Calculated properties

1. delafossite CuRhO2 in R-3m, C on O's site, in the growth that favours it most: r²SCAN with HSE06 band edges formation energy with Fermi level at valence band top (charge -2) 6.61 eV
2. ordered Sr0.5Ca1.5Ge in Pmc21: r²SCAN + SOC (remark: The undoped crystal's own electrons and holes change the coefficient by 10 μV/K or more up to 10¹⁸ per cm³ at 600 K and up to 10¹⁹ at 900 K, and the second set's often at heavier doping and lower temperature too. Those values, of which some even have their sign reversed, hang on the gap, and on giving electrons and holes the same relaxation time. r2SCAN usually makes a gap too narrow. HSE06 gives these bands a gap of 0.81 eV) undoped Seebeck coefficient (a, 600 K) -559 μV/K, undoped Seebeck coefficient (a, 900 K) -381 μV/K, undoped Seebeck coefficient (b, 600 K) -543 μV/K, undoped Seebeck coefficient (b, 900 K) -423 μV/K, undoped Seebeck coefficient (c, 600 K) 274 μV/K, undoped Seebeck coefficient (c, 900 K) 83 μV/K
3. NaInS2 (10-11) deposited on InSe (0001) (P-6m2): r²SCAN+rVV10 with HSE06 band edges valence offset (film less substrate) -0.383 eV, conduction offset (film less substrate) 1.32 eV
4. Ba2YbSbO6 in Fm-3m: r²SCAN and PBEsol+U strongest infrared line 609 cm-1, strongest infrared line's intensity 3070 km/mol, total infrared intensity 8239 km/mol, highest polar longitudinal frequency 698 cm-1
5. Ba2 F7 Mn2 O3 P1 in P21/c: r²SCAN+U electrons per atom (filled shells, O 2p) 5.1, band centre from the valence band top (filled shells, O 2p) -4.25 eV, electrons per atom (filled shells, F 2p) 5.8, band centre from the valence band top (filled shells, F 2p) -4.15 eV
6. ordered Zr0.5Hf1.5Ta in P4/mmm: SevenNet-0 (machine-learned potential) formation energy 0.09 eV/atom
7. UNi2 in P63/mmc: DFT (r2SCAN) interband ε2 (0.5 eV) 92, interband ε2 (0.75 eV) 81, interband ε2 (1 eV) 69, interband ε2 (1.25 eV) 56, interband ε2 (1.5 eV) 45, interband ε2 (2 eV) 34
8. Na2LaScTe4 in P2/m: DFT (PBEsol) (remark: without LO-TO splitting) highest zone-center phonon 209 cm-1